{"compound": "Zr-Co-Zn compound Zr6CoZn", "space_group": "I4/mmm, no. 139", "method": "DFT-r2SCAN", "bulk modulus B0 [GPa]": 103}
{"compound": "Ba-Ag-Ga compound BaAg3Ga", "space_group": "I4mm, no. 107", "method": "PET-OMAD-S (machine-learned potential)", "bulk modulus B0 [GPa]": 56}